Within PET-OMat-S (machine-learned potential), N4SiZr2 (Imma) is found to have a cell volume V (Z = 4) of 335.9 Å³.
Ba3Se3SrTe (Immm) was studied in HSE06, where its cell volume equals 590.5 Å³ and its number of formula units Z equals 2.